Computed values

Task: estimate the AFQMC on cohesion (with the RPA's size correction) result for cubic antiperovskite Sr3AsN.
Answer: auxiliary-field QMC cohesive energy E_coh 3.549 eV atom⁻¹ and correlation share of E_coh 47 %